Q: What does r2SCAN give for AgGaOS (P21/c)?
A: The unit cell volume is 291.6 Å³ and the number of atoms in the cell is 16.

Q: What does r2SCAN+rVV10 give for thallium tin trichloride (Cmcm)?
A: The unit-cell volume (20 atoms) is 579.8 Å³ and the volume per atom is 28.99 Å³.

Task: estimate the LDA result for AgHS (Pmc21).
Answer: cell volume V (12 atoms) 187.4 Å³

Task: estimate the r2SCAN result for TaSn2 (P6422).
Answer: conventional cell volume 185.3 Å³ and number of formula units Z 3

Task: estimate the r2SCAN result for CN3NbV3 (P3m1).
Answer: volume of the unit cell 76.48 Å³ and number of atoms in the cell 8

Task: estimate the SevenNet-l3i5 (machine-learned potential) result for AlMnSi (P4/nmm) (remark: doubtful: it relaxed to a cell whose proportions differ from the given one's by over 8%).
Answer: unit-cell volume 84.24 Å³, number of formula units Z 2 and volume per atom 14.04 Å³

Task: estimate the PBEsol result for As3Ir2La2PRu2 (C2).
Answer: unit-cell volume (20 atoms) 369.8 Å³ and volume per atom 18.49 Å³

Task: estimate the MACE-MPA-0 (machine-learned potential) result for α-AuTi3 (Pm-3m).
Answer: volume of the unit cell 67.30 Å³ and number of formula units Z 1

Q: What does r2SCAN give for Ca5MgTe6 (C2/m)?
A: The unit cell volume is 757.6 Å³, the number of formula units Z is 2 and the volume per atom is 31.57 Å³.

Task: estimate the PBEsol result for CNTi2 (R-3m).
Answer: volume of the unit cell (hexagonal axes) 115.0 Å³ and number of atoms in the cell 12

Task: estimate the rVV10 result for BrClN (P-1).
Answer: unit cell volume (Z = 2) 158.9 Å³

Q: What does SG4 give for AuF6Ta (P42/mcm)?
A: The unit-cell volume (Z = 2) is 245.8 Å³.

Q: What does r2SCAN+rVV10 give for copper aluminum telluride (I-42d)?
A: The conventional cell volume (Z = 4) is 432.3 Å³.

Task: estimate the HSE06 result for O7TcV2 (Pa-3).
Answer: unit-cell volume 639.6 Å³ and number of formula units Z 4

Q: What does MACE-MPA-0 (machine-learned potential) give for germanium ditelluride (Pbcn)?
A: The unit-cell volume (12 atoms) is 365.8 Å³.

Q: What does r2SCAN give for CuGa3La (P4/nmm)?
A: The unit-cell volume (10 atoms) is 192.7 Å³.

Q: What does SevenNet-0 (machine-learned potential) give for Sc4CGa2 (I4/mmm)?
A: The unit cell volume (14 atoms) is 281.1 Å³ and the volume per atom is 20.08 Å³.

Q: What does PET-MAD-S 1.6 (machine-learned potential) give for rhombohedral tin(II) telluride?
A: The conventional cell volume (hexagonal axes, Z = 3) is 195.7 Å³.

Task: estimate the PBEsol result for AlGaNb4 (Cmmm).
Answer: cell volume 202.4 Å³ and number of formula units Z 2

Q: What does r2SCAN give for Cs2La2Se3Te (P3m1)?
A: The cell volume is 304.8 Å³ and the number of atoms in the cell is 8.

Task: estimate the PET-OMAD-S (machine-learned potential) result for Ag8In (I4/mmm).
Answer: volume of the unit cell 307.7 Å³ and number of atoms in the cell 18

Task: estimate the B1WC result for BeS2Zn (Pmc21).
Answer: volume of the conventional unit cell 132.2 Å³ and number of atoms in the cell 8

Task: estimate the PBE result for β-molybdenum digermanide.
Answer: volume of the conventional unit cell (Z = 2) 92.09 Å³ and volume per atom 15.35 Å³

Task: estimate the vdW-DF-cx result for niobium metal.
Answer: cell volume (2 atoms) 35.18 Å³ and volume per atom 17.59 Å³

Task: estimate the PET-OMAD-S (machine-learned potential) result for YHfAu4 (P4/mmm).
Answer: conventional cell volume 113.7 Å³, number of atoms in the cell 6 and volume per atom 18.96 Å³

Task: estimate the r2SCAN+rVV10 result for Al3Co2Pt (P2/m).
Answer: unit cell volume (6 atoms) 73.76 Å³

Q: What does r2SCAN give for As4Sc5Se (I4/m)?
A: The unit-cell volume is 409.8 Å³, the number of formula units Z is 2 and the volume per atom is 20.49 Å³.

Q: What does r2SCAN give for Co2PtRb2S4 (Fmmm)?
A: The cell volume V is 839.2 Å³, the number of atoms in the cell is 36 and the volume per atom is 23.31 Å³.

Task: estimate the r2SCAN+rVV10 result for I6K2Os (P21/c).
Answer: cell volume (Z = 2) 670.5 Å³

Task: estimate the LDA result for potassium telluride (Fm-3m).
Answer: cell volume 493.2 Å³ and number of formula units Z 4

Task: estimate the BLYP result for cesium hexafluoroiridate(IV) (P-3m1).
Answer: volume of the conventional unit cell 182.6 Å³, number of formula units Z 1 and volume per atom 20.29 Å³

Task: estimate the r2SCAN result for Sr2RuGaN (P4/mmm).
Answer: unit cell volume 109.9 Å³ and number of atoms in the cell 5